DFT-r2SCAN run on Y5RuPd2 (Pbam), 99Ru Mössbauer parameters finished: Ru Mössbauer isomer shift with respect to ruthenium metal = 0.42 mm/s, e²qQ for Ru = -0.89 mm/s, electric field gradient Vzz at Ru = -11.5 ×10²¹ V/m², Ru quadrupolar asymmetry parameter ηQ = 0.02
DFT-r2SCAN run on LaRu2GeC (Cmcm), 99Ru Mössbauer parameters finished: Ru Mössbauer isomer shift with respect to ruthenium metal = -0.24 mm/s, e²qQ for Ru = -0.47 mm/s, electric field gradient Vzz at Ru = -6.05 ×10²¹ V/m², Ru quadrupolar asymmetry parameter ηQ = 0.64
DFT-r2SCAN run on La5Ru3In2 (I213), 99Ru Mössbauer spectrum finished: Ru Mössbauer isomer shift with respect to ruthenium metal = -0.07 mm/s, e²qQ for Ru = -1.18 mm/s, electric field gradient Vzz at Ru = -15.3 ×10²¹ V/m², Ru quadrupolar asymmetry parameter ηQ = 0.69
r2SCAN+rVV10 run on TlCu2RuCl8 (P-1), 99Ru Mössbauer parameters finished: Ru Mössbauer isomer shift with respect to ruthenium metal = -0.42 mm/s, e²qQ for Ru = 0.94 mm/s, electric field gradient Vzz at Ru = 12.1 ×10²¹ V/m², Ru quadrupolar asymmetry parameter ηQ = 0.14
DFT-r2SCAN run on NiRuP4 (P2/m), 99Ru Mössbauer parameters finished: Ru Mössbauer isomer shift with respect to ruthenium metal = -0.22 mm/s, e²qQ for Ru = 1.33 mm/s, electric field gradient Vzz at Ru = 17.2 ×10²¹ V/m², Ru quadrupolar asymmetry parameter ηQ = 0.71
DFT-r2SCAN run on ScRu6Ge6 (P6/mmm), 99Ru Mössbauer parameters finished: Ru Mössbauer isomer shift with respect to ruthenium metal = -0.49 mm/s, e²qQ for Ru = 0.36 mm/s, electric field gradient Vzz at Ru = 4.60 ×10²¹ V/m², Ru quadrupolar asymmetry parameter ηQ = 0.90
DFT-r2SCAN run on CaMg2RuH8 (P-3m1), 99Ru Mössbauer parameters finished: Ru Mössbauer isomer shift with respect to ruthenium metal = -0.08 mm/s, e²qQ for Ru = 0.07 mm/s, electric field gradient Vzz at Ru = 0.93 ×10²¹ V/m², Ru quadrupolar asymmetry parameter ηQ = 0.00
DFT-r2SCAN run on Tb3Ru2Ge3 (Cmcm), 99Ru Mössbauer parameters finished: Ru Mössbauer isomer shift with respect to ruthenium metal = -0.39 mm/s, e²qQ for Ru = -0.44 mm/s, electric field gradient Vzz at Ru = -5.72 ×10²¹ V/m², Ru quadrupolar asymmetry parameter ηQ = 0.49
DFT-r2SCAN run on La2Ni3RuGa4 (P-4m2), 99Ru Mössbauer spectrum finished: Ru Mössbauer isomer shift with respect to ruthenium metal = -0.27 mm/s, e²qQ for Ru = 0.51 mm/s, electric field gradient Vzz at Ru = 6.63 ×10²¹ V/m², Ru quadrupolar asymmetry parameter ηQ = 0.00
DFT-r2SCAN run on TlGeRuO6 (P312), 99Ru Mössbauer parameters finished: Ru Mössbauer isomer shift with respect to ruthenium metal = 0.08 mm/s, e²qQ for Ru = 0.18 mm/s, electric field gradient Vzz at Ru = 2.39 ×10²¹ V/m², Ru quadrupolar asymmetry parameter ηQ = 0.19
DFT-r2SCAN run on La6RuPt2 (P21/c), 99Ru Mössbauer spectrum finished: Ru Mössbauer isomer shift with respect to ruthenium metal = 0.46 mm/s, e²qQ for Ru = 0.17 mm/s, electric field gradient Vzz at Ru = 2.19 ×10²¹ V/m², Ru quadrupolar asymmetry parameter ηQ = 0.76
DFT-r2SCAN run on La3Ru2Sn3 (C2/m), 99Ru Mössbauer parameters finished: Ru Mössbauer isomer shift with respect to ruthenium metal = -0.36 mm/s, e²qQ for Ru = 1.31 mm/s, electric field gradient Vzz at Ru = 17.0 ×10²¹ V/m², Ru quadrupolar asymmetry parameter ηQ = 0.42
DFT-r2SCAN run on BaMgRu2O8 (P-3), 99Ru Mössbauer spectrum finished: Ru Mössbauer isomer shift with respect to ruthenium metal = 0.46 mm/s, e²qQ for Ru = 0.27 mm/s, electric field gradient Vzz at Ru = 3.45 ×10²¹ V/m², Ru quadrupolar asymmetry parameter ηQ = 0.00
DFT-r2SCAN run on La6Ru2Ir (C2/m), 99Ru Mössbauer spectrum finished: Ru Mössbauer isomer shift with respect to ruthenium metal = 0.07 mm/s, e²qQ for Ru = 0.89 mm/s, electric field gradient Vzz at Ru = 11.5 ×10²¹ V/m², Ru quadrupolar asymmetry parameter ηQ = 0.24
DFT-r2SCAN run on YMg3Ru (P21/m), 99Ru Mössbauer parameters finished: Ru Mössbauer isomer shift with respect to ruthenium metal = -0.20 mm/s, e²qQ for Ru = 0.89 mm/s, electric field gradient Vzz at Ru = 11.5 ×10²¹ V/m², Ru quadrupolar asymmetry parameter ηQ = 0.30